compound & symmetry & system & theory & Sommerfeld coefficient γ [mJ/(mol K²)] & experimental value \\
\hline
hexagonal V$_{2}$GeN & No. 194 & with the lattice vectors of Ti$_{2}$GeN & PBEsol+DMFT & 13.064 & - \\
Hf2Co2Pt & P4/mbm & - & PBEsol+DMFT & 21.375 & - \\
orthorhombic BaCu$_{3}$O$_{4}$ & No. 65 & uniaxial [100] strain of -0.75% & PBEsol+DMFT & 21.976 & - \\
tetragonal Mo$_{4}$CrMn$_{3}$ & No. 123 & - & PBEsol+DMFT & 88.08 & - \\
TiPd & P4/mmm & (110) surface, 3.9 Å film & PBEsol+DMFT & 17.044 & - \\
TiCo2Al2 & I4/mmm & at 6 GPa & PBEsol+DMFT & 31.045 & - \\
tetragonal Rh$_{5}$Ni$_{4}$ & No. 139 & - & PBEsol+DMFT & 64.764 & - \\
cubic Cs$_{2}$TlRuF$_{6}$(110) slab & No. 225 & 9.8 Å thick & PBEsol+DMFT & 41.54 & - \\
tetragonal VAl$_{8}$ & No. 139 & - & PBEsol+DMFT & 24.849 & - \\
orthorhombic Ti$_{6}$HfNb$_{2}$In$_{3}$ & No. 65 & - & PBEsol+DMFT & 40.15 & - \\
tetragonal Cr$_{2}$NiZn & No. 123 & - & PBEsol+DMFT & 19.092 & - \\
tetragonal Sr$_{3}$Ru$_{2}$Se$_{7}$ & No. 139 & - & PBEsol+DMFT & 26.83 & - \\
trigonal CoCuSn$_{2}$ & No. 164 & - & PBEsol+DMFT & 7.576 & - \\
TiNb2C & P63/mmc & (10-10) surface, 5.3 Å film & PBEsol+DMFT & 9.716 & - \\
tetragonal HfFe$_{2}$B$_{2}$ & No. 139 & biaxially strained by +1.5% in the (001) plane, cell otherwise fixed & PBEsol+DMFT & 29.615 & - \\
Rh8Co & I4/mmm & at 2 GPa & PBEsol+DMFT & 40.635 & - \\
TiSi & P63/mmc & - & PBEsol+DMFT & 3.156 & - \\
V2RhC & R-3m & - & PBEsol+DMFT & 10.668 & - \\
Zr3Ti2VCu2 & C2 & on the lattice of Zr3Ti2VPd2 & PBEsol+DMFT & 33.712 & - \\
tetragonal ordered Mg$_{0.75}$Zn$_{0.25}$ZrRh & No. 107 & - & PBEsol+DMFT & 4.125 & - \\
B20 MnSi & P213 & +0.5% biaxial strain in the (110) plane & PBEsol+DMFT & 11.188 & unstrained MnSi (P213): Sommerfeld coefficient = 38 mJ/(mol K²) (early sample of moderate quality, heat capacity) \\
V$_{4}$N$_{3}$ & - & (100)-cut slab, thickness ≈ 8 Å, Nb substituted for the outermost V & PBEsol+DMFT & 14.077 & - \\
monoclinic Co$_{2}$Ni$_{3}$Al$_{2}$(100) slab & No. 12 & 11.2 Å thick & PBEsol+DMFT & 65.086 & - \\
tetragonal Sr$_{2}$RhCoSi$_{2}$ & No. 115 & (001) plane strained biaxially by +2.4% & PBEsol+DMFT & 10.200 & - \\
Co2AgAl4 & R-3m & (11-20) surface, 4.2 Å film & PBEsol+DMFT & 60.914 & - \\
A15 Ti$_{3}$Pt & - & - & PBEsol+DMFT & 16.096 & - \\
hexagonal barium ruthenate (BaRuO3) & No. 186 & biaxially strained by +3% in the (10$\bar{1}$0) plane, cell otherwise fixed & PBEsol+DMFT & 17.175 & - \\
Hf2MoSiC4 & P3m1 & +2.25% uniaxial strain along [1-100] & PBEsol+DMFT & 5.896 & - \\
hexagonal NbW$_{3}$S$_{2}$Se$_{6}$ & No. 187 & - & PBEsol+DMFT & 7.94 & - \\
tetragonal ZrW$_{2}$MoN$_{2}$(110) slab & No. 99 & 4.3 Å thick & PBEsol+DMFT & 13.284 & - \\
V6W & R-3 & - & PBEsol+DMFT & 29.442 & - \\
orthorhombic HfMoWN$_{3}$ & No. 44 & P = 7.5 GPa & PBEsol+DMFT & 7.866 & - \\